HSE06 predicts that tetragonal Cl4 Cu1 Ga1 (I-4, tetragonal) has a cell volume V of 339.9 Å³ and a number of formula units Z of 2.
r2SCAN gives Ba2SrWO6 (C2/m) a cell volume V (Z = 2) of 316.8 Å³.
PBEsol predicts that Zr4S4SeTe3 (Cm) has a cell volume V of 610.8 Å³ and a number of atoms in the cell of 24.
r2SCAN gives Ti2Se (P4/nmm) a cell volume V of 114.2 Å³, a number of formula units Z of 2 and a volume per atom of 19.03 Å³.
r2SCAN gives Hf6NiBi2 (P-62m) a cell volume V (Z = 1) of 191.8 Å³.
r2SCAN gives Li2CdSiS4 (Pmn21) a cell volume V of 330.4 Å³ and a number of atoms in the cell of 16.
r2SCAN gives monoclinic Cu1 Na1 O2 (C2/m, monoclinic) a cell volume V of 91.04 Å³ and a number of atoms in the cell of 8.
r2SCAN predicts that hcp Li (P63/mmc, hexagonal) has a cell volume V (2 atoms) of 42.30 Å³ and a volume per atom of 21.15 Å³.
r2SCAN+U gives monoclinic Mo1 O6 Sr2 Y1 (C2/m, monoclinic) a cell volume V (20 atoms) of 279.2 Å³.
HSEsol predicts that monoclinic Ag3 Eu1 Ir3 Mg1 O32 S8 (C2/m, monoclinic) has a cell volume V of 1196 Å³ and a number of formula units Z of 2.
r2SCAN+rVV10 predicts that Pt2ZnAl (P4/mmm) has a cell volume V (Z = 1) of 56.44 Å³ and a volume per atom of 14.11 Å³.
r2SCAN predicts that rhombohedral ordered Mg0.5Zn1.5VO4 (R-3m, rhombohedral) has a cell volume V (hexagonal axes) of 441.2 Å³ and a number of atoms in the cell of 42.
r2SCAN+SOC predicts that tetragonal Hf1 N1 Nb2 (P4/nmm, tetragonal) has a cell volume V of 120.6 Å³ and a number of formula units Z of 2.
PBEsol gives orthorhombic Ge1 Si1 Ti1 Zr1 (Pmmm, orthorhombic) a cell volume V of 65.92 Å³ and a number of formula units Z of 1.
r2SCAN gives trigonal Co1 Cu3 Sn6 (P3m1, trigonal) a cell volume V of 199.6 Å³, a number of atoms in the cell of 10 and a volume per atom of 19.96 Å³.
BEEF-vdW predicts that monoclinic Ag4 Au1 Sn1 (C2/m, monoclinic) has a cell volume V (Z = 2) of 235.2 Å³.
SevenNet-l3i5 (machine-learned potential) predicts that SrBa2PbTe4 (P2/m) has a cell volume V (8 atoms) of 323.2 Å³.
PET-MAD-S 1.6 (machine-learned potential) gives hexagonal diamond Si a cell volume V (4 atoms) of 80.84 Å³.
PBEsol gives orthorhombic In1 La1 Te2 (Amm2, orthorhombic) a cell volume V (Z = 2) of 240.2 Å³ and a volume per atom of 30.03 Å³.
r2SCAN+D3(BJ) gives trigonal Hf2 Pt1 S4 Te2 (P3m1, trigonal) a cell volume V (9 atoms) of 213.6 Å³.
r2SCAN+rVV10 gives triclinic Ag1 Cl4 Ru1 (P-1, triclinic) a cell volume V (Z = 1) of 133.9 Å³.
LDA predicts that Sr2CaNBi (P4/mmm) has a cell volume V of 126.2 Å³ and a number of atoms in the cell of 5.
LDA gives orthorhombic Ca1 Mg3 O4 (Pmmm, orthorhombic) a cell volume V (Z = 1) of 81.10 Å³.
rev-vdW-DF2 gives orthorhombic O1 Sn1 (Pmn21, orthorhombic) a cell volume V (Z = 2) of 76.11 Å³.
r2SCAN+D3(BJ) gives monoclinic S2 Se2 Sn2 Te2 Ti1 (C2/m, monoclinic) a cell volume V (Z = 2) of 478.1 Å³.
r2SCAN predicts that Sr3GeH2 (Cmcm) has a cell volume V of 610.9 Å³ and a number of atoms in the cell of 24.
PET-MAD-S 1.6 (machine-learned potential) gives rhombohedral ordered Hf0.25Ti0.75N (R-3m, rhombohedral) a cell volume V (hexagonal axes, 24 atoms) of 241.9 Å³.
r2SCAN gives orthorhombic ordered Hf0.5Zr0.5B2 (Pmmm, orthorhombic) a cell volume V (6 atoms) of 60.48 Å³.
HISS predicts that TiRuGa (P-62m) has a cell volume V (9 atoms) of 129.2 Å³.
PBE+U predicts that hexagonal Gd1 Ge1 Ni2 (P63/mmc, hexagonal) has a cell volume V of 379.0 Å³ and a number of formula units Z of 6.
LAK gives Ta4CSb2P (P-3m1) a cell volume V (8 atoms) of 142.2 Å³.
r2SCAN gives tetragonal Rh8 Te5 Zn5 (I4/m, tetragonal) a cell volume V of 604.1 Å³ and a number of formula units Z of 2.